First-principles data

With r2SCAN meta-GGA, we obtain for the copper hafnium fluoride CuHf2F11 (C2/c) a separation of the two highest valence bands in the VBM spin channel of 0.00 eV and an E_VBM − E_VBM(opposite spin) of 0.03 eV.

Calculations on Tl2TcCl4F2 (C2/m) with r2SCAN+rVV10 yield a separation of the two highest valence bands in the VBM spin channel of 0.03 eV.